ZrB2 (zirconium boride) (#191), on the lattice of TaB2; r²SCAN; calculated electronic band gap 0.00 eV
rhombohedral dibismuth tritelluride; HSE; calculated electronic band gap 0.86 eV [experiment: band gap = 0.13 eV (tetradymite-type, 300 K)]
LuBeC (#131); r²SCAN; calculated electronic band gap 0.00 eV
3C-SiC (F-43m), +2.4% uniaxial strain along [110]; HSE06@PBE; calculated electronic band gap 2.04 eV [experiment: unstrained SiC (3C, F-43m): band gap = 2.2 eV (bulk)]
Ta3W2C5 (#139), -1.6% biaxial strain in the (001) plane; r²SCAN; calculated electronic band gap 0.00 eV
Fr2TaOF5 (#8); HSE; calculated electronic band gap 6.77 eV
SbOCl (antimony chloride oxide) (#62); HSE; calculated electronic band gap 3.33 eV
Li2ZnGa (#216); r²SCAN; calculated electronic band gap 0.00 eV
zincblende cadmium(II) telluride; PBE0; calculated electronic band gap 2.05 eV [experiment: band gap = 1.49 eV (300 K)]
PtSnSe (#29); r²SCAN; calculated electronic band gap 0.42 eV
KTaV2O8 (#164), no spin; r²SCAN; calculated electronic band gap 2.93 eV
cubic K3Bi (Fm-3m); HSE06@PBE; calculated electronic band gap 0.79 eV
Ca2BCN (#8); HSE; calculated electronic band gap 1.84 eV
Ta3B4C (R-3m); GGA-PBE; calculated electronic band gap 0.00 eV
ordered Ge0.5Si0.5O2 (#20); B3LYP; calculated electronic band gap 6.37 eV
LuOCl (lutetium oxide chloride) (#129); HSE; calculated electronic band gap 6.16 eV
PbHfBr6 (P-31c); r2SCAN+rVV10; calculated electronic band gap 2.53 eV
HPO3 (#57); HSE; calculated electronic band gap 8.16 eV
PbF4 (lead(IV) fluoride) (#148); r²SCAN; calculated electronic band gap 3.06 eV
Ti5SnS4 (#187); GGA-PBE; calculated electronic band gap 0.00 eV
Mo3Rh (#187); GGA-PBEsol; calculated electronic band gap 0.00 eV
AgCuAl (#156); WC; calculated electronic band gap 0.00 eV
Zr2Te4O11Cl2 (P-1); r2SCAN+rVV10; calculated electronic band gap 3.47 eV
B3 beryllium selenide; r²SCAN; calculated electronic band gap 3.12 eV [experiment: band gap = 4.3 eV (adamantine, 300 K)]